{"formula": "silver zinc gallium selenide (AgZn2GaSe4)", "sg": "I-42m", "xc": "r2SCAN", "electronic permittivity": 7.07, "ionic permittivity": 2.98, "refractive index": 2.66, "birefringence": 0.007, "reflectance below the gap": 0.206, "electronic polarisability [Å³ per formula unit]": 30.4}
{"formula": "TlGeI3", "sg": "Pnma", "xc": "HSE06", "electronic permittivity": 6.98, "refractive index": 2.64, "birefringence": 0.135, "reflectance below the gap": 0.203, "electronic polarisability [Å³ per formula unit]": 28.5}
{"formula": "strontium zinc oxysulfide", "sg": "Cmc21", "xc": "r2SCAN", "electronic permittivity": 4.24, "ionic permittivity": 5.67, "refractive index": 2.06, "birefringence": 0.163, "reflectance below the gap": 0.120, "electronic polarisability [Å³ per formula unit]": 9.67}
{"formula": "CuC3NH4I", "sg": "P-1", "xc": "r²SCAN and r²SCAN+rVV10", "electronic permittivity": 4.21, "ionic permittivity": 0.81, "refractive index": 2.05, "birefringence": 0.335, "reflectance below the gap": 0.119, "electronic polarisability [Å³ per formula unit]": 15.2}
{"formula": "magnesium aluminum vanadium oxide (MgAlVO4)", "sg": "Imma", "xc": "r²SCAN+U and HSE06", "remark": "has imaginary modes", "electronic permittivity": 3.58, "refractive index": 1.89, "birefringence": 0.083, "reflectance below the gap": 0.095, "electronic polarisability [Å³ per formula unit]": 7.64, "highest polar longitudinal frequency [cm-1]": 858}
{"formula": "lead tantalum vanadium oxide (PbTa2V2O11)", "sg": "R-3m", "xc": "r2SCAN", "remark": "has imaginary modes", "electronic permittivity": 4.50, "refractive index": 2.12, "birefringence": 0.094, "reflectance below the gap": 0.129, "electronic polarisability [Å³ per formula unit]": 31.0, "highest polar longitudinal frequency [cm-1]": 1055}
{"formula": "cubic perovskite barium zirconium sulfide", "xc": "r²SCAN and r²SCAN+rVV10", "electronic permittivity": 8.58, "ionic permittivity": 220, "refractive index": 2.93, "birefringence": 0.000, "reflectance below the gap": 0.241, "electronic polarisability [Å³ per formula unit]": 21.6}
{"formula": "gamma-selenium(IV) oxide", "xc": "r²SCAN and r²SCAN+rVV10", "electronic permittivity": 3.98, "ionic permittivity": 6.27, "refractive index": 1.99, "birefringence": 0.335, "reflectance below the gap": 0.110, "electronic polarisability [Å³ per formula unit]": 4.96, "measured": "SeO2 (P42/mbc): refractive index = 1.76 (at 589 nm), size of the birefringence = 0.03 (at 589 nm)"}